Crystal; Space group; Case; expt.; Method; Remark; Result
LiPd5Cu2; I4/mmm; -; -; r2SCAN; -; "modulus of elasticity in shear 55 GPa; Young's modulus E 148 GPa"
intermetallic Mg₇In₅; #12; -; -; r2SCAN; -; "imaginary dielectric function ε2 (interband only) at 0.5 eV 203; imaginary dielectric function ε2 (interband only) at 0.75 eV 106; imaginary dielectric function ε2 (interband only) at 1 eV 69; imaginary dielectric function ε2 (interband only) at 1.25 eV 57; imaginary dielectric function ε2 (interband only) at 1.5 eV 34; imaginary dielectric function ε2 (interband only) at 2 eV 16"
cesium thallium niobium oxide (CsTl₂NbO₄); #31; -; -; r2SCAN+rVV10; -; "hull distance 70 meV/atom; cohesive energy 4.88 eV/atom; volumetric mass density 6.21 g/cm^3; SOC-corrected formation energy -1.884 eV/atom"
cesium gold selenide (CsAu₃Se₂); #164; conduction electrons; -; r2SCAN+SOC; -; "peak relaxation-time-normalized power factor at 300 K 15 ×10¹⁰ W/(m K² s); peak relaxation-time-normalized power factor at 600 K 44 ×10¹⁰ W/(m K² s); peak relaxation-time-normalized power factor at 900 K 69 ×10¹⁰ W/(m K² s)"
intermetallic NiPdAl₂; #123; -; -; r2SCAN; -; "spectral position of the reflectivity minimum 570 nm; reflectivity at the dip 26 %"
intermetallic LaHfAu₂Ga₂; #187; -; -; MACE-MPA-0 (machine-learned potential); -; formation energy -0.66 eV/atom
potassium pentavanadate (K₃V₅O₁₄); #157; -; -; r2SCAN; without LO-TO splitting; top zone-centre optical mode 1012 cm⁻¹
potassium copper thorium sulfide (K₃Cu₃Th₂S₇); #63; -; -; r2SCAN; -; formation energy -1.53 eV/atom
hcp elemental silver; #194; for T = 300 K; Ag (fcc, Fm-3m): thermal conductivity 430 W/(m K), thermal conductivity 418 W/(m K) (273 K); r2SCAN; "metallic, and in good metals electrons carry most of the heat; the lattice part leaves out scattering by electrons, so may be too high"; "electronic contribution to the thermal conductivity at 300 K (Wiedemann–Franz law) 380 W/mK; lattice thermal conductivity along the a axis 3.4 W/mK; lattice thermal conductivity along the b axis 3.4 W/mK; lattice thermal conductivity along the c axis 3.1 W/mK"
lead thorium iodide (PbThI₆); #163; -; -; r2SCAN+rVV10; -; "linear pressure coefficient of Eg -108 meV/GPa; computed volumetric deformation potential of the energy gap 1.98 eV; computed direct band gap deformation potential ∂Eg,dir/∂ln V 0.87 eV; K 18.3 GPa"
Mg₅Se₄S; #71; -; -; r2SCAN; -; "bulk-to-shear modulus ratio 1.42; vl 5.83 km s⁻¹; shear wave velocity 3.51 km s⁻¹; mean sound velocity vm 3.88 km s⁻¹; Debye temperature (ΘD) 427 K; minimum lattice thermal conductivity 0.97 W/mK"
KAg2PSe4; I-42m; -; -; r2SCAN+rVV10; -; "ab-plane hole mass 0.41 m_0; hole effective mass along the c axis 0.60 m_0"
WMoO5; I-42d; -; -; r2SCAN+rVV10; -; formation energy -2.12 eV/atom
cubic spinel zinc thioaluminate; -; for T = 600 K; -; r2SCAN; -; "ω at 50% κph accumulation 63 cm⁻¹; ω at 90% κph accumulation 191 cm⁻¹"
rubidium iron bromide (Rb₂FeBr₅); #107; -; -; PBE0-1/3; not the ground state; average volume per atom 37.6 A^3/atom
strontium iridium phosphide (Sr₂IrP); #11; -; -; r2SCAN+rVV10; -; "orbital-resolved DOS at EF for Sr 4d (eV⁻¹ per Sr atom) 0.19; orbital-resolved DOS at EF for Ir 5d (eV⁻¹ per Ir atom) 0.36; orbital-resolved DOS at EF for P 3p (eV⁻¹ per P atom) 0.22"
silver lead ruthenium bromide (Ag₂PbRuBr₈); #10; -; -; HSE06; -; computed bandgap energy 0.47 eV
silver indium selenide (AgInSe); #63; in the KInSe lattice; -; BEEF-vdW; -; D(E) averaged from about 0.2 eV below to about 0.2 eV above EF 0.132 states/eV per atom
interface of InₓGa₁₋ₓAs (x = 0.125) with InₓGa₁₋ₓP (x = 0.375), (001) orientation, at the in-plane lattice constant of AlAs₀.₅₆₂₅P₀.₄₃₇₅; -; -; -; HSE06+SOC; -; "CBO (In₀.₃₇₅Ga₀.₆₂₅P − In₀.₁₂₅Ga₀.₈₇₅As) 0.355 eV; VBO (In₀.₁₂₅Ga₀.₈₇₅As − In₀.₃₇₅Ga₀.₆₂₅P) 0.577 eV; computed Eg(In₀.₁₂₅Ga₀.₈₇₅As) 1.144 eV; computed Eg(In₀.₃₇₅Ga₀.₆₂₅P) 2.077 eV"
nickel palladium sulfide (NiPdS₄); #15; for T = 600 K; -; r2SCAN+rVV10; -; "ω at 50% κph accumulation 49 cm⁻¹; ω at 90% κph accumulation 145 cm⁻¹"
hafnium zirconium oxide (HfZr₃O₈); #121; conduction electrons; -; PBEsol on HSE06 bands; -; "all-valley density-of-states mass m_DOS at 300 K 0.97 m_0; effective DOS at 300 K 2.4 ×10¹⁹ per cm³; modeled Seebeck coefficient at a carrier concentration of 1 × 10¹⁸ cm⁻³ and 300 K -440 μV K⁻¹; highest model-predicted power factor (PF) at 300 K 3.3 μW/(cm K²); optical dielectric constant 4.70; highest phonon energy ħω_max 94 meV"
WC-type ZrS; P-6m2; -; -; r2SCAN; -; lowest ω_opt(Γ) (< 0 if imaginary) 304.9 cm⁻¹
lutetium scandium niobium oxide (LuScNb₂O₈); #119; -; -; HSE06+BSE; doubtful; "binding energy of the first direct exciton 0.488 eV; refractive index n at 589 nm with electron-hole interaction 2.148"
In3Se4; R-3m; -; -; r2SCAN+rVV10; -; DOS at the Fermi level 0.14 per eV per atom
intermetallic MgScCu₄; #216; uniaxial strain ε = +2% along [111]; -; r2SCAN; -; lowest ω_opt(Γ) (< 0 if imaginary) 116.6 cm⁻¹
kotulskite (palladium monotelluride); -; -; -; r2SCAN; -; "vF (rms) 6.35 10⁵ m/s; intraband plasma frequency for a-axis polarisation 5.01 eV; b-axis plasma frequency 5.01 eV; plasma frequency along the c axis 6.47 eV"
palladium (Pd); -; -; shear modulus 43 GPa (polycrystal), Young's modulus 124 GPa (fcc), Poisson's ratio 0.39 (fcc, 298 K, annealed), C11 227 GPa (single crystal), C12 176 GPa (cubic, single crystal); BEEF-vdW; -; "isotropic modulus of rigidity 46.7 GPa; orientation-averaged Young's modulus 126 GPa; isotropic Poisson ratio ν 0.354; C11 180 GPa; C12 127 GPa; C13 127 GPa"
intermetallic IrNi₅; #189; -; -; SevenNet-l3i5 (machine-learned potential); -; average volume per atom 11.5 A^3/atom
Ca2CuAu3Ga4; P-4m2; -; -; r2SCAN; -; "ħω_p (intraband, unscreened) 5.53 eV; lowest of the three principal unscreened plasma energies 3.83 eV; position of the lowest plasmon resonance 11.83 eV; plasmonic quality factor −ε1/ε2 at 633 nm 0.64; solar-weighted absorptance of an optically thick sample 28 %; T_vis of a 10 nm film 29 %"
Na₂SrTeI₂; #139; -; -; HSE06; -; computed bandgap energy 3.19 eV
(100)-oriented intermetallic CaMgIn surface; #129; 4.4-Å-thick slab; -; r2SCAN; -; γ_surf 0.76 J m⁻²
C₁₀H₆N₂O₄; #15; -; -; r2SCAN+rVV10 shifted to the HSE06 gap; -; "principal refractive index at 589 nm (axis inclined 14° to c) 1.63; RI at 589 nm (vibration direction 32° from a) 2.03; n (E ∥ b, λ = 589 nm) 2.12"